| crystal | symmetry | method | result |
|---|---|---|---|
| ScY5 | Cmmm | r²SCAN | energy above the convex hull 71 meV/atom; atomization energy per atom 4.03 eV per atom; density of states at the Fermi energy 1.13 per eV per atom; bare electronic specific heat coefficient γ 16.02 mJ/(mol K²); density 4.21 g cm⁻³ |
| MgBa4SbO8 | Cmmm | r²SCAN | energy above the convex hull 0.0 meV/atom; atomization energy per atom 5.10 eV per atom; density of states at the Fermi energy 0.30 per eV per atom; bare electronic specific heat coefficient γ 9.9 mJ/(mol K²); density 6.09 g cm⁻³; formation energy with SOC -2.587 eV per atom |
| RhMg2Si2 | P4/mbm | r²SCAN | energy above the convex hull 34 meV/atom; atomization energy per atom 4.11 eV per atom; density of states at the Fermi energy 0.17 per eV per atom; bare electronic specific heat coefficient γ 2.00 mJ/(mol K²); density 4.28 g cm⁻³ |
| InFeTa6 | Pm-3 | r²SCAN | energy above the convex hull 96 meV/atom; atomization energy per atom 6.78 eV per atom; density of states at the Fermi energy 0.86 per eV per atom; bare electronic specific heat coefficient γ 16.32 mJ/(mol K²); density 14.84 g cm⁻³; formation energy with SOC 0.064 eV per atom |
| MgSc4C2Te | P-6m2 | r²SCAN | energy above the convex hull 47 meV/atom; atomization energy per atom 5.12 eV per atom; density of states at the Fermi energy 0.31 per eV per atom; bare electronic specific heat coefficient γ 5.76 mJ/(mol K²); density 3.89 g cm⁻³; formation energy with SOC -0.699 eV per atom |
| AlCr5Ta6 | Immm | r²SCAN | energy above the convex hull 119 meV/atom; atomization energy per atom 5.69 eV per atom; density of states at the Fermi energy 0.78 per eV per atom; bare electronic specific heat coefficient γ 22.0 mJ/(mol K²); density 12.69 g cm⁻³; formation energy with SOC 0.026 eV per atom |
| Al7Ag2La3 | R-3m | r²SCAN | energy above the convex hull 0.0 meV/atom; atomization energy per atom 4.05 eV per atom; density of states at the Fermi energy 0.41 per eV per atom; bare electronic specific heat coefficient γ 11.6 mJ/(mol K²); density 5.38 g cm⁻³ |
| SnGaAu4 | C2/m | r²SCAN | energy above the convex hull 61 meV/atom; atomization energy per atom 3.36 eV per atom; density of states at the Fermi energy 0.29 per eV per atom; bare electronic specific heat coefficient γ 4.14 mJ/(mol K²); density 14.27 g cm⁻³; formation energy with SOC -0.058 eV per atom |